Simulation summary

N1 Zn1 Zr2 (space group P6_3/mmc) | r²SCAN | resistivity × MFP, worst axis: 32.0 ×10⁻¹⁶ Ω m²